Computed values

At the r2SCAN+rVV10 level, K2U2TiSe6 in C2/m shows a states at the Fermi level per eV per atom of its element (U 6d) of 0.11, a states at the Fermi level per eV per atom of its element (U 5f) of 0.63, a states at the Fermi level per eV per atom of its element (Ti 3d) of 0.73 and a states at the Fermi level per eV per atom of its element (Se 4p) of 0.047.

According to r2SCAN+rVV10, CoPtSe4 in No. 12 has a states at the Fermi level per eV per atom of its element (Co 3d) of 0.35, a states at the Fermi level per eV per atom of its element (Pt 5d) of 0.094 and a states at the Fermi level per eV per atom of its element (Se 4p) of 0.23.

At the DFT (r2SCAN) level, YTa2B6 in P6/mmm shows a states at the Fermi level per eV per atom of its element (Y 4d) of 0.21, a states at the Fermi level per eV per atom of its element (Ta 5d) of 0.57 and a states at the Fermi level per eV per atom of its element (B 2p) of 0.078.

According to DFT (r2SCAN), Zr5NiSb9 in P4/n has a states at the Fermi level per eV per atom of its element (Zr 4d) of 0.61, a states at the Fermi level per eV per atom of its element (Ni 3d) of 0.51, a states at the Fermi level per eV per atom of its element (Sb 5s) of 0.018 and a states at the Fermi level per eV per atom of its element (Sb 5p) of 0.19.